First-principles data

| formula | symmetry | functional | result | measured |
|---|---|---|---|---|
| hexagonal RuTi2V3 | P6_3/mmc | r2SCAN | shear modulus 74.7 GPa; Young's modulus 198 GPa; Poisson ratio 0.32; density 6.56 g/cm³; hydrostatic bulk modulus 188 GPa; universal anisotropy index 0.06 | - |
| monoclinic Mn3O8Zn2 | C2/m | r2SCAN+U | shear modulus 54.1 GPa; Young's modulus 146 GPa; Poisson ratio 0.35; density 5.29 g/cm³; hydrostatic bulk modulus 161 GPa; universal anisotropy index 5.1 | Mn3O8Zn2 (ordered spinel): density 5.06 g/cm³ (X-ray density) |
| tetragonal Ba2CaGa | P4/mmm | r2SCAN | shear modulus 11.1 GPa; Young's modulus 27.3 GPa; Poisson ratio 0.22; density 3.66 g/cm³; hydrostatic bulk modulus 16.1 GPa; universal anisotropy index 0.51 | - |
| rhombohedral C3Cr4Nb | R-3m | r2SCAN | shear modulus 59 GPa; Young's modulus 154 GPa | - |
| hexagonal Ge4N9W3 | P-6m2 | r2SCAN | shear modulus 76 GPa; Young's modulus 184 GPa | - |
| Tl2SeO4 | P212121 | r2SCAN | shear modulus 9.5 GPa; Young's modulus 25.3 GPa; Poisson ratio 0.33; density 6.90 g/cm³; hydrostatic bulk modulus 25.3 GPa; universal anisotropy index 0.09 | Tl2SeO4 (orthorhombic, Pnma): density 6.875 g/cm³ (298 K) |
| NaAgIn2O4 | P63/mmc | r2SCAN | shear modulus 38 GPa; Young's modulus 103 GPa | - |
| Hf5BN4 | Cmcm | r2SCAN | shear modulus 164 GPa; Young's modulus 408 GPa | - |
| trigonal Ag2FeKO8V2 | P-3 | r2SCAN+U | shear modulus 31.3 GPa; Young's modulus 84.2 GPa; Poisson ratio 0.35; density 4.75 g/cm³; hydrostatic bulk modulus 85.4 GPa; universal anisotropy index 0.69 | - |
| hexagonal Ba3Cl3F6In | P6_3/m | r2SCAN | shear modulus 23.0 GPa; Young's modulus 59.5 GPa; Poisson ratio 0.29; density 4.69 g/cm³; hydrostatic bulk modulus 47.8 GPa; universal anisotropy index 0.11 | - |
| orthorhombic ClO8Se2Tb3 | Pnma | r2SCAN | shear modulus 35.1 GPa; Young's modulus 91.6 GPa; Poisson ratio 0.30; density 6.05 g/cm³; hydrostatic bulk modulus 74.2 GPa; universal anisotropy index 1.0 | - |
| wolframite-type ScTaO4 | P2/c | r2SCAN | shear modulus 79 GPa; Young's modulus 209 GPa | - |